Simulation summary

At the DFT-r2SCAN level, Sn6SiO8 (space group F-43m) shows a conventional cell volume (Z = 4) of 1111 Å³. According to DFT-r2SCAN, AlZn3Ca2 (space group Cm) has a volume of the unit cell (Z = 2) of 253.6 Å³.